{"compound": "ZrHf2Ce3P6", "space_group": "No. 12", "method": "r²SCAN", "net magnetic moment [μB/atom]": 0.2}
{"compound": "C4H20I8N2O4Sb2", "space_group": "No. 14", "system": "121Sb Mössbauer spectroscopy", "method": "r²SCAN+rVV10", "isomer shift against InSb (Sb) [mm/s]": -8.10, "quadrupole coupling (Sb) [mm/s]": 2.32, "field gradient Vzz (Sb) [×10²¹ V/m²]": -5.30, "field gradient's asymmetry (Sb)": 0.41}
{"compound": "Sr2CoO6H6", "space_group": "No. 14", "method": "r²SCAN+U", "mean Bader charge (Sr) [e]": 1.66, "mean Bader charge (Co) [e]": 1.38, "mean Bader charge (O) [e]": -1.33, "mean Bader charge (H) [e]": 0.55}
{"compound": "ZnNiRhZr", "space_group": "No. 216", "method": "MACE-MPA-0 (machine-learned potential)", "formation energy [eV/atom]": -0.5}
{"compound": "Cu3Ag2", "space_group": "No. 123", "method": "MEAM (force field)", "remark": "without LO-TO splitting", "highest zone-center phonon frequency [cm-1]": 226}
{"compound": "MgO(100) (Fm-3m) deposited on InAs(100) (F-43m), lattice match 3", "method": "r²SCAN+rVV10 with HSE06 band edges", "valence offset (film less substrate) [eV]": -2.98, "conduction offset (film less substrate) [eV]": 3.43}
{"compound": "Cu2SiSeS2", "space_group": "Imm2", "system": "holes", "method": "HSE06+SOC", "highest power factor over relaxation time (300 K) [×10¹⁰ W/(m K² s)]": 11, "highest power factor over relaxation time (600 K) [×10¹⁰ W/(m K² s)]": 21, "highest power factor over relaxation time (900 K) [×10¹⁰ W/(m K² s)]": 31}
{"compound": "InAsS4", "space_group": "No. 82", "method": "PET-OMAD-S+D3(BJ) (machine-learned potential)", "remark": "doubtful: it relaxed to a cell whose proportions differ from the given one's by over 8%", "lowest optical phonon at the zone centre (negative if imaginary) [cm⁻¹]": 76.06}
{"compound": "TiPmCsSe4", "space_group": "No. 11", "method": "r²SCAN+rVV10", "nearest neighbours (Ti–Se) [Å]": 2.34, "nearest neighbours (Pm–Se) [Å]": 2.98, "nearest neighbours (Cs–Se) [Å]": 3.50}
{"compound": "sodium hexafluoroplatinate", "space_group": "No. 150", "method": "r²SCAN", "energy above hull [meV/atom]": 0.0, "cohesive energy [eV/atom]": 3.76, "density [g/cm³]": 4.62, "formation energy with spin-orbit coupling [eV/atom]": -2.322}
{"compound": "Al3ZnPt2", "space_group": "No. 26", "method": "r²SCAN", "absorption of a small sphere in water (400 to 700 nm) [μm²/μm³]": 12, "absorption of a small sphere in water (700 to 1350 nm) [μm²/μm³]": 6.4}
{"compound": "CoPd2Au", "space_group": "P4/mmm", "method": "HSE", "computed band gap [eV]": 0.0}
{"compound": "RhYBC", "space_group": "No. 129", "method": "r²SCAN", "nearest neighbours (B–C) [Å]": 1.49, "nearest neighbours (Rh–B) [Å]": 2.22, "nearest neighbours (Y–C) [Å]": 2.41}
{"compound": "NiCoCeAs2", "space_group": "No. 129", "system": "ε_[110] = -3.6%, uniaxial", "method": "r²SCAN", "mean transverse strain [%]": 1.274}
{"compound": "ZrTe2S", "space_group": "No. 11", "system": "at the lattice parameters of TiTe2S", "method": "r²SCAN+D3(BJ)", "remark": "without LO-TO splitting", "highest zone-center phonon frequency [cm-1]": 328}
{"compound": "Sn3WHf2", "space_group": "No. 166", "method": "DFT-LDA", "density of states within about 0.2 eV of the Fermi level [states/eV per atom]": 0.970}
{"compound": "Nb8Hf", "space_group": "No. 12", "method": "r²SCAN", "permittivity at 633 nm (ε1)": -4.8, "permittivity at 633 nm (ε2)": 15}
{"compound": "Mn2TlKBr6", "space_group": "No. 15", "method": "r²SCAN+U+rVV10", "Neel temperature [K]": 7.7, "mean field temperature [K]": 41, "Curie Weiss temperature [K]": -44}
{"compound": "β-silicon carbide", "system": "H substituting for C (H_C), at the defect's most favorable μ limit", "method": "r²SCAN with HSE06 band edges", "remark": "further charges may be stable", "formation energy with Fermi level in mid gap [eV]": 4.07}
{"compound": "Ag2Au", "space_group": "I4/mmm", "method": "r²SCAN", "volume [Å³/atom]": 17}
{"compound": "SnIn2ZnBa", "space_group": "No. 44", "method": "r²SCAN", "electrons per atom (filled shells, Ba 5p)": 6.0, "band centre from the Fermi level (filled shells, Ba 5p) [eV]": -14.13, "electrons per atom (filled shells, Zn 3d)": 10, "band centre from the Fermi level (filled shells, Zn 3d) [eV]": -7.68, "electrons per atom (filled shells, In 5s)": 1.4, "band centre from the Fermi level (filled shells, In 5s) [eV]": -5.47}
{"compound": "Mn2Ga5", "space_group": "P4/mbm", "method": "r²SCAN+DMFT at 600 K with a fixed double counting", "magnetic ions' share of the states at the poorer edge of the gap by DMFT, taken as 0 if there is no gap or a wide band sets it [%]": 0.00}
{"compound": "FeCuYBaO5", "space_group": "No. 99", "method": "HSE", "electronic permittivity": 4.72, "refractive index": 2.17, "birefringence": 0.146, "reflectance below the gap": 0.137, "electronic polarisability [Å³ per formula unit]": 15.3}
{"compound": "ordered AlSb0.5P0.5", "space_group": "No. 115", "system": "hole carriers", "method": "r²SCAN+SOC", "remark": "The undoped crystal's own electrons and holes change the coefficient by 10 μV/K or more up to 10¹⁸ per cm³ at 900 K, and the second set's often at heavier doping and lower temperature too. Those values hang on the gap, and on giving electrons and holes the same relaxation time. r2SCAN usually makes a gap too narrow. HSE06 gives these bands a gap of 1.05 eV", "Seebeck coefficient at 300 K (doping 1e+18 per cm³) [μV/K]": 359, "Seebeck coefficient at 300 K (doping 1e+19 per cm³) [μV/K]": 187, "Seebeck coefficient at 300 K (doping 1e+20 per cm³) [μV/K]": 101, "Seebeck coefficient at 300 K (doping 1e+21 per cm³) [μV/K]": 54}